Within r²SCAN + spin-orbit coupling, antiperovskite AlCY3 (remark: The undoped crystal's own electrons and holes change the coefficient by 10 μV/K or more up to 10²⁰ per cm³ at 300 K, up to 10²¹ at 600 K and up to 10²¹ at 900 K, and the second set's often at heavier doping and lower temperature too. Those values, of which some even have their sign reversed, hang on the overlap, and on giving electrons and holes the same relaxation time. r2SCAN can close a real gap. HSE06 gives these bands no gap) is found to have a ratio of electrical conductivity to relaxation time at 300 K without doping of 12 ×10¹⁸ per Ω m s, a ratio of electrical conductivity to relaxation time at 600 K without doping of 16 ×10¹⁸ per Ω m s and a ratio of electrical conductivity to relaxation time at 900 K without doping of 22 ×10¹⁸ per Ω m s.
AsLa2N (space group P2/c) was studied in r²SCAN+rVV10, where its absolute value of the nuclear quadrupole coupling constant of nitrogen equals 0.973 MHz and its highest N NQR frequency equals 0.861 MHz.
F-43m BP(111)B on F-43m SiC(111)A, fit 4 was studied in r²SCAN+rVV10 with HSE06 band edges (remark: not checked against measurements), where its valence band offset of the film with respect to the substrate equals 1.26 eV and its conduction band offset of the film with respect to the substrate equals 0.98 eV.
Within r²SCAN+rVV10, Ba(OH)Cl·2H2O (space group P4/nmm) is found to have a B0 of 31 GPa.
CoNi5Si3 (space group Amm2) was studied in DFT (r2SCAN), where its modulus of elasticity in shear equals 85 GPa and its modulus of elasticity equals 226 GPa.
O4SiZn2-V was studied in DFT (r2SCAN), where its first-order pressure coefficient of the electronic gap equals 28.8 meV/GPa, its computed band-gap deformation potential dE_g/d ln V equals -5.37 eV, its computed hydrostatic deformation potential of the lowest direct gap (dE/d ln V) equals -5.01 eV and its K equals 186 GPa.
Within DFT (r2SCAN), Sc3NbRh4 intermetallic (space group P4/mmm) is found to have a width of the hyperbolic region of 0.00 eV and a mean imaginary dielectric constant ε₂ due to interband transitions at wavelengths of 800 to 2500 nm of 43.
Ru2AlSn intermetallic (space group P4/mmm) was studied in PBEsol+DMFT, where its largest lasting magnetic moment of any d shell in the paramagnetic regime equals 0.064 Bohr magnetons, its maximum short-time (τ = 0) d-shell moment equals 1.395 Bohr magnetons and its m*/m_band equals 1.140.